r²SCAN predicts that Y₂Rh₆B (space group Fm-3m, no. 225) has a colour CIELAB (L*) of 75, a colour CIELAB (a*) of -6, a colour CIELAB (b*) of -8 and a colour CIELAB (C*) of 11.
r²SCAN gives Zr2TiNbN (space group P4/mmm) a colour CIELAB (L*) of 79, a colour CIELAB (a*) of -1, a colour CIELAB (b*) of 5 and a colour CIELAB (C*) of 5.
r2SCAN+rVV10 predicts that Ba₂AuAs₂ (space group C2/m, no. 12) has a colour CIELAB (L*) of 69, a colour CIELAB (a*) of 2, a colour CIELAB (b*) of -1 and a colour CIELAB (C*) of 2.
r²SCAN gives YCu2Al (space group Fm-3m) a colour CIELAB (L*) of 74, a colour CIELAB (a*) of 0.00, a colour CIELAB (b*) of 2 and a colour CIELAB (C*) of 2.
r²SCAN gives Rh₅Pt₃ (space group Cmmm, no. 65) a colour CIELAB (L*) of 92, a colour CIELAB (a*) of 0.00, a colour CIELAB (b*) of 3 and a colour CIELAB (C*) of 3.
r²SCAN predicts that HfTa₃Co₂ (space group Fmm2, no. 42) has a colour CIELAB (L*) of 81, a colour CIELAB (a*) of 2, a colour CIELAB (b*) of 3 and a colour CIELAB (C*) of 3.
r²SCAN gives Cu₃Zn₃Ga (space group Cmmm, no. 65) a colour CIELAB (L*) of 85, a colour CIELAB (a*) of 3, a colour CIELAB (b*) of 11 and a colour CIELAB (C*) of 11.
r²SCAN predicts that Zr6InSb2 (space group P-62m) has a colour CIELAB (L*) of 75, a colour CIELAB (a*) of 11, a colour CIELAB (b*) of 4 and a colour CIELAB (C*) of 12.
r²SCAN gives Cu2Au5Zn (space group I4/mmm) a colour CIELAB (L*) of 84, a colour CIELAB (a*) of 4, a colour CIELAB (b*) of 15 and a colour CIELAB (C*) of 16.
r²SCAN gives Ca₂PdPt (space group Fm-3m, no. 225) a colour CIELAB (L*) of 86, a colour CIELAB (a*) of 0.00, a colour CIELAB (b*) of 11 and a colour CIELAB (C*) of 11.
r²SCAN predicts that PdCuZn (space group I4mm) has a colour CIELAB (L*) of 83, a colour CIELAB (a*) of 0.00, a colour CIELAB (b*) of 6 and a colour CIELAB (C*) of 6.
r²SCAN predicts that Sc2Hf3N4 (space group P-3m1) has a colour CIELAB (L*) of 68, a colour CIELAB (a*) of 0.00, a colour CIELAB (b*) of 15 and a colour CIELAB (C*) of 15.